First-principles data

With HSE06 hybrid DFT, we obtain for ZrVO4 (I41/a, no. 88) a computed direct band gap of 2.17 eV.

With r2SCAN meta-GGA, we obtain for Yb on Y's site in amorphous Y2O3 (mean over sites, Fermi level at the valence band's top, against fcc Yb and hcp Y) (remark: the same calculation in HSE06 failed its lab check; a learned potential made the glass) a formation energy in charge state 0 of 1.01 eV and a formation energy in charge state -1 of 4.13 eV.

With r2SCAN meta-GGA, we obtain for the (010) face of BaIr2Sn2 (Fddd, no. 70) (8.6 Å thick) an average DOS within approximately ±0.2 eV of the Fermi level of 0.531 states/eV per atom.

Calculations on Ac2O3 (P-3m1, no. 164) with r2SCAN meta-GGA yield an average net Bader charge per Ac atom of 2.21 e and an average net Bader charge per O atom of -1.47 e.